Simulation summary

When monoclinic Ba3Se2S in C2/c is calculated with r2SCAN+rVV10, the m_e* (5° from [101]) is 0.42 m_e, the effective mass of electrons along the crystallographic b axis is 0.43 m_e and the m_e* (5° from [10−1]) is 0.44 m_e.
When monoclinic CaAg2InCl8 in P2/m is calculated with r2SCAN+rVV10, the effective mass of electrons along the crystallographic b axis is 2.0 m_e and the electron effective mass at 20° from the normal to the bc plane is 39 m_e.
When monoclinic Na3Ca2UO6 in C2/m is calculated with r2SCAN+U, the electron effective mass along a direction 2° from the reciprocal axis c* is 9.7 m_e, the electron m* at 2° relative to the a axis is 11 m_e and the effective mass of electrons along the crystallographic b axis is 11 m_e.
When rhombohedral CsAcO2 in R-3m is calculated with DFT-r2SCAN, the electron effective mass in the ab plane is 0.51 m_e and the electron effective mass along c is 0.68 m_e.
When Cu2In2Hf3Se8 in C2/m is calculated with DFT-r2SCAN, the effective mass of electrons along the crystallographic b axis is 0.27 m_e, the conduction-band effective mass normal to the (001) plane is 1.4 m_e and the effective electron mass in the a direction is 3.4 m_e.
We ran r2SCAN+U on monoclinic SrNi2V2O8·2H2O in C2/m and found that its effective mass of electrons along the crystallographic b axis is 13 m_e, its electron effective mass along a direction 19° from the reciprocal axis c* is 16 m_e and its electron m* at 19° relative to the a axis is 21 m_e.
We ran DFT-r2SCAN on monoclinic RhSbO4 in P21/c and found that its effective mass of electrons along the crystallographic b axis is 0.78 m_e, its m_e* (3° from [10−1]) is 0.87 m_e and its m_e* (4° from [101]) is 1.7 m_e.
When monoclinic CdIn2NpCl8 in P2/m is calculated with r2SCAN+rVV10, the electron effective mass along a direction 3° from the reciprocal axis c* is 15 m_e.
We ran DFT-r2SCAN on triclinic CuS2O7 in P-1 and found that its m_e* (4° from [11−1]) is 40 m_e.
We ran r2SCAN+U on trigonal Ba6Mo3O14 in P3 and found that its electron effective mass in the ab plane is 6.9 m_e and its electron effective mass along c is 7.4 m_e.
We ran r2SCAN+U on trigonal Ba3Cr2PuO9 in P-3m1 and found that its electron effective mass in the ab plane is 20 m_e and its electron effective mass along c is 15 m_e.
When monoclinic Ag2Mo2O5(SeO3)2 in C2/c is calculated with DFT-r2SCAN, the effective electron mass in the a direction is 5.1 m_e, the conduction-band effective mass normal to the (001) plane is 12 m_e and the effective mass of electrons along the crystallographic b axis is 19 m_e.